PBEsol+DMFT gives Mo2Fe (Fmmm) (remark: doubtful: the cells may differ in a second way, such as a distortion that only some of them made, so their differences needn't come from the stated change) a coefficient of the T-linear term in the electronic heat capacity of 10.263 mJ/(mol K²).

DFT (r2SCAN) gives ThFeAsN (P4/nmm, tetragonal) an isochoric heat capacity C_V at T = 50 K of 25.2 J/(mol K), an isochoric heat capacity C_V at T = 100 K of 52.4 J/(mol K), an isochoric heat capacity C_V at T = 200 K of 77.2 J/(mol K), an isochoric heat capacity C_V at T = 298 K of 87.2 J/(mol K), an isochoric heat capacity C_V at T = 600 K of 96.0 J/(mol K) and an isochoric heat capacity C_V at T = 1000 K of 98.4 J/(mol K).

DFT (r2SCAN) predicts that TiV2Ir (Ama2) has an E above hull of 42 meV atom⁻¹, an E_coh of 5.86 eV atom⁻¹, a Fermi-level density of states of 0.73 per eV per atom, a band-structure Sommerfeld coefficient γ_band of 6.88 mJ/(mol K²), a mass density of 10.06 g/cm³ and a heat of formation with spin-orbit effects included of -0.581 eV atom⁻¹.

DFT (r2SCAN) gives NaBa5Pd2 (Immm) an E above hull of 24 meV atom⁻¹, an E_coh of 2.75 eV atom⁻¹, a Fermi-level density of states of 0.72 per eV per atom, a band-structure Sommerfeld coefficient γ_band of 13.52 mJ/(mol K²) and a mass density of 4.27 g/cm³.

PBEsol+DMFT gives Pd5Ni2 (I4/mmm, tetragonal) a coefficient of the T-linear term in the electronic heat capacity of 72.03 mJ/(mol K²).

DFT (r2SCAN) predicts that Mo2Rh5Pt (Amm2, orthorhombic) has an E above hull of 8 meV atom⁻¹, an E_coh of 5.78 eV atom⁻¹, a Fermi-level density of states of 0.83 per eV per atom, a band-structure Sommerfeld coefficient γ_band of 15.68 mJ/(mol K²), a mass density of 13.18 g/cm³ and a heat of formation with spin-orbit effects included of -0.266 eV atom⁻¹.

PBEsol+DMFT predicts that T′-phase La2CuO4 (+3% biaxial strain in the (110) plane, other dimensions held) (remark: doubtful: the run may have ended in a false, metastable or unconverged electronic or spin state) has a coefficient of the T-linear term in the electronic heat capacity of 2.072 mJ/(mol K²).

r2SCAN+U gives MgMn2F6 (R-3) an isochoric heat capacity C_V at T = 50 K of 35.1 J/(mol K), an isochoric heat capacity C_V at T = 100 K of 92.7 J/(mol K), an isochoric heat capacity C_V at T = 200 K of 162.9 J/(mol K), an isochoric heat capacity C_V at T = 298 K of 191.7 J/(mol K), an isochoric heat capacity C_V at T = 600 K of 215.1 J/(mol K) and an isochoric heat capacity C_V at T = 1000 K of 221.4 J/(mol K).

DFT (r2SCAN) gives La3Mg3TlIn2 (P-62m) an E above hull of 1 meV atom⁻¹, an E_coh of 3.17 eV atom⁻¹, a Fermi-level density of states of 0.13 per eV per atom, a band-structure Sommerfeld coefficient γ_band of 2.79 mJ/(mol K²), a mass density of 5.94 g/cm³ and a heat of formation with spin-orbit effects included of -0.538 eV atom⁻¹.

DFT (r2SCAN) gives Mg2Pd3Ag3 (Pmmm, orthorhombic) an E above hull of 13 meV atom⁻¹, an E_coh of 3.44 eV atom⁻¹, a Fermi-level density of states of 0.19 per eV per atom, a band-structure Sommerfeld coefficient γ_band of 3.52 mJ/(mol K²) and a mass density of 8.91 g/cm³.

DFT (r2SCAN) gives CaScPd (P4/nmm, tetragonal) an E above hull of 40 meV atom⁻¹, an E_coh of 3.98 eV atom⁻¹, a Fermi-level density of states of 0.99 per eV per atom, a band-structure Sommerfeld coefficient γ_band of 6.99 mJ/(mol K²) and a mass density of 4.22 g/cm³.

DFT (r2SCAN) gives Fe3Pd2Pt2 (C2/m, monoclinic) an E above hull of 51 meV atom⁻¹, an E_coh of 5.01 eV atom⁻¹, a Fermi-level density of states of 0.61 per eV per atom, a band-structure Sommerfeld coefficient γ_band of 10.08 mJ/(mol K²), a mass density of 12.99 g/cm³ and a heat of formation with spin-orbit effects included of -0.203 eV atom⁻¹.

DFT (r2SCAN) predicts that Sr2Ag3 (Cmcm, orthorhombic) has an E above hull of 17 meV atom⁻¹, an E_coh of 2.71 eV atom⁻¹, a Fermi-level density of states of 0.46 per eV per atom, a band-structure Sommerfeld coefficient γ_band of 5.45 mJ/(mol K²) and a mass density of 5.74 g/cm³.

DFT (r2SCAN) gives BaMg4Zn9 (I4/mcm) an E above hull of 0.0 meV atom⁻¹, an E_coh of 1.78 eV atom⁻¹, a Fermi-level density of states of 0.21 per eV per atom, a band-structure Sommerfeld coefficient γ_band of 7.0 mJ/(mol K²) and a mass density of 5.32 g/cm³.

DFT (r2SCAN) gives LaAg10Zn2 (Fmmm, orthorhombic) an E above hull of 16 meV atom⁻¹, an E_coh of 2.84 eV atom⁻¹, a Fermi-level density of states of 0.36 per eV per atom, a band-structure Sommerfeld coefficient γ_band of 11.0 mJ/(mol K²) and a mass density of 9.31 g/cm³.

DFT (r2SCAN) predicts that WPt6Zn (P4/mmm, tetragonal) has an E above hull of 0.0 meV atom⁻¹, an E_coh of 5.80 eV atom⁻¹, a Fermi-level density of states of 0.47 per eV per atom, a band-structure Sommerfeld coefficient γ_band of 8.80 mJ/(mol K²), a mass density of 19.59 g/cm³ and a heat of formation with spin-orbit effects included of -0.334 eV atom⁻¹.